With r2SCAN, we obtain for Ra2SrSc2O6 (I4/mmm) an electron effective mass for density of states calculations of 2.5 mₑ, an effective density of states for electrons at T = 300 K of 9.8e+19 per cm³, a gap to the next-higher conduction band of 1.28 eV, an effective mass (holes) of 1.5 mₑ, a valence band DOS mass of 2.5 mₑ and an effective density of states in the valence band at 300 K of 9.7e+19 per cm³. Calculations on Tl₃Bi₂CrS₆ (C2/m, monoclinic) with r2SCAN+rVV10 yield an electron effective mass for density of states calculations of 1.7 mₑ, an effective density of states for electrons at T = 300 K of 5.6e+19 per cm³, a spacing of the two lowest conduction bands in the spin channel of the CBM of 0.13 eV, an effective mass (holes) of 0.73 mₑ, a valence band DOS mass of 0.74 mₑ and an effective density of states in the valence band at 300 K of 1.6e+19 per cm³. Calculations on Hg3O2(SO4) (P31) with r2SCAN yield an electron effective mass for density of states calculations of 0.39 mₑ, an effective density of states for electrons at T = 300 K of 6e+18 per cm³, a gap to the next-higher conduction band of 1.40 eV, an effective mass (holes) of 2.9 mₑ, a valence band DOS mass of 5.7 mₑ and an effective density of states in the valence band at 300 K of 3.4e+20 per cm³. Calculations on KSO₂Br (Pmmn, orthorhombic) with r2SCAN+rVV10 yield an electron effective mass for density of states calculations of 6.1 mₑ, an effective density of states for electrons at T = 300 K of 3.7e+20 per cm³, a gap to the next-higher conduction band of 0.00 eV, an effective mass (holes) of 0.64 mₑ, a valence band DOS mass of 8.9 mₑ and an effective density of states in the valence band at 300 K of 6.7e+20 per cm³. Calculations on Na2Ba6Ru2V2O17 (P63/mmc) with r2SCAN yield an electron effective mass for density of states calculations of 6.5 mₑ, an effective density of states for electrons at T = 300 K of 4.2e+20 per cm³, a spacing of the two lowest conduction bands in the spin channel of the CBM of 0.00 eV, an effective mass (holes) of 13 mₑ, a valence band DOS mass of 14 mₑ and an effective density of states in the valence band at 300 K of 1.4e+21 per cm³. With r2SCAN+rVV10, we obtain for Rb₂UAs₂S₆ (C2/m, monoclinic) an electron effective mass for density of states calculations of 25 mₑ, an effective density of states for electrons at T = 300 K of 3.1e+21 per cm³, a gap to the next-higher conduction band of 0.00 eV, an effective mass (holes) of 1.8 mₑ, a valence band DOS mass of 3.1 mₑ and an effective density of states in the valence band at 300 K of 1.4e+20 per cm³. With r2SCAN, we obtain for Cu₂CdSn₃S₈ (R-3m, rhombohedral) an electron effective mass for density of states calculations of 0.22 mₑ, an effective density of states for electrons at T = 300 K of 2.6e+18 per cm³, a gap to the next-higher conduction band of 0.22 eV, an effective mass (holes) of 1.1 mₑ, a valence band DOS mass of 6.4 mₑ and an effective density of states in the valence band at 300 K of 4.1e+20 per cm³. With r2SCAN+U, we obtain for LaFeO2(O2) (P-1) an electron effective mass for density of states calculations of 6.0 mₑ, an effective density of states for electrons at T = 300 K of 3.7e+20 per cm³, a spacing of the two lowest conduction bands in the spin channel of the CBM of 0.52 eV, an effective mass (holes) of 2.8 mₑ, a valence band DOS mass of 3.3 mₑ and an effective density of states in the valence band at 300 K of 1.5e+20 per cm³. With r2SCAN+U, we obtain for CdCoPu₂O₈ (Cmmm, orthorhombic) an electron effective mass for density of states calculations of 7.8 mₑ, an effective density of states for electrons at T = 300 K of 5.5e+20 per cm³, a spacing of the two lowest conduction bands in the spin channel of the CBM of 0.07 eV, an effective mass (holes) of 5.8 mₑ, a valence band DOS mass of 10 mₑ and an effective density of states in the valence band at 300 K of 8e+20 per cm³. Calculations on CsRbSiSe₃ (C2/m, monoclinic) with r2SCAN+rVV10 yield an electron effective mass for density of states calculations of 1.3 mₑ, an effective density of states for electrons at T = 300 K of 3.6e+19 per cm³, a gap to the next-higher conduction band of 0.64 eV, an effective mass (holes) of 2.1 mₑ, a valence band DOS mass of 1.9 mₑ and an effective density of states in the valence band at 300 K of 6.8e+19 per cm³. With r2SCAN, we obtain for ordered Rb₁.₅K₀.₅OsO₄ (P-3m1, trigonal) an electron effective mass for density of states calculations of 8.8 mₑ, an effective density of states for electrons at T = 300 K of 6.6e+20 per cm³, a spacing of the two lowest conduction bands in the spin channel of the CBM of 0.01 eV, an effective mass (holes) of 22 mₑ, a valence band DOS mass of 15 mₑ and an effective density of states in the valence band at 300 K of 1.4e+21 per cm³. With r2SCAN, we obtain for K₂BiPaO₆ (Fm-3m, cubic) an electron effective mass for density of states calculations of 1.3 mₑ, an effective density of states for electrons at T = 300 K of 3.7e+19 per cm³, a gap to the next-higher conduction band of 1.54 eV, an effective mass (holes) of 2.8 mₑ, a valence band DOS mass of 16 mₑ and an effective density of states in the valence band at 300 K of 1.6e+21 per cm³. Calculations on chalcopyrite MgSnP₂ with r2SCAN yield an electron effective mass for density of states calculations of 0.18 mₑ, an effective density of states for electrons at T = 300 K of 1.9e+18 per cm³, a gap to the next-higher conduction band of 0.15 eV, an effective mass (holes) of 0.62 mₑ, a valence band DOS mass of 0.80 mₑ and an effective density of states in the valence band at 300 K of 1.8e+19 per cm³. Calculations on CsTlRuO₄ (I-4, tetragonal) with r2SCAN+rVV10 yield an electron effective mass for density of states calculations of 12 mₑ, an effective density of states for electrons at T = 300 K of 9.8e+20 per cm³, a spacing of the two lowest conduction bands in the spin channel of the CBM of 0.02 eV, an effective mass (holes) of 12 mₑ, a valence band DOS mass of 12 mₑ and an effective density of states in the valence band at 300 K of 1e+21 per cm³. Calculations on C₁₀H₁₁Br₃N₄NiO (P-1, triclinic) with r2SCAN+rVV10 yield an electron effective mass for density of states calculations of 5.2 mₑ, an effective density of states for electrons at T = 300 K of 3e+20 per cm³, a spacing of the two lowest conduction bands in the spin channel of the CBM of 0.01 eV, an opposite-spin CB edge relative to the overall CB minimum of 0.01 eV, an effective mass (holes) of 9.7 mₑ and a valence band DOS mass of 4.4 mₑ. With r2SCAN+rVV10, we obtain for Fr2NaGaP2 (Ibam) an electron effective mass for density of states calculations of 0.24 mₑ, an effective density of states for electrons at T = 300 K of 2.9e+18 per cm³, a gap to the next-higher conduction band of 0.18 eV, an effective mass (holes) of 1.4 mₑ, a valence band DOS mass of 6.4 mₑ and an effective density of states in the valence band at 300 K of 4e+20 per cm³.